At the DFT (r2SCAN) level, WMnN2 in P63/mmc, No. 194 shows a net magnetic moment of 0.00 μB per formula unit.
At the DFT (PBE) level, Ta2TiMoO8 in Imm2 (remark: another spin order may be lower) shows a magnetic moment of 3.17 μB per formula unit.
At the DFT-LDA level, cubic perovskite FeBaO3 shows a total magnetic moment of 3.46 μB per formula unit.
At the hybrid DFT (HSE06) level, Co3AlGe2 in P6/mmm, No. 191 (remark: another spin order may be lower) shows a magnetic moment of 1.37 μB/formula unit.
At the r2SCANh level, In8Cu16PbB7HSe31 in P1, No. 1 shows a net moment of 0.00 μB/formula unit.
According to DFT (PBEsol), Co3Ta in I4/mmm, No. 139 has a total magnetic moment of 1.98 μB/formula unit.
According to r2SCAN+rVV10, AuCs6SbTe in P-6, No. 174 has a magnetic moment of 0.00 μB per formula unit.
According to DFT (r2SCAN), Rh2Mn2C in P4/mmm, No. 123 has a net moment of 0.00 μB/formula unit.
At the MGGAC level, Mn2AsPSe8 in P-1, No. 2 (remark: another spin order may be lower) shows a total spin moment of 4.77 μB per formula unit.
According to r2SCAN+rVV10, Ga2InCs3S6 in C2/c, No. 15 has a magnetic moment per formula unit of 0.00 μB.
At the r2SCAN+U level, Fe2Pb2O5 in Ima2, No. 46 shows a total magnetic moment of 0.00 μB/formula unit.
According to r2SCAN+U, Mn2LiF6 in P42nm, No. 102 has a magnetic moment of 0.00 μB/formula unit.
At the DFT (r2SCAN) level, Cs2SiP2 in Ibam shows a total spin moment of 0.00 μB per formula unit.
According to DFT (r2SCAN), hexagonal La2O2S in P-3m1 has a net magnetic moment of 0.00 μB per formula unit.
At the r2SCAN+D4 level, NbIO6 in P21, No. 4 shows a net moment of 0.00 μB/formula unit.
According to PBEsol+SOC, Ni7Rh in Fm-3m, No. 225 has a magnetic moment per formula unit of 5.18 μB.